First-principles data

Q: What does DFT-r2SCAN give for Ta4N5 (I4/m)?
A: The critical tensile strain εc at peak stress is 12 % and the ideal strength under tension parallel to c is 41.6 GPa.

Task: estimate the DFT-r2SCAN result for LaAl4 (I4/mmm).
Answer: critical tensile strain εc at peak stress 16 % and ideal strength under tension parallel to c 10.0 GPa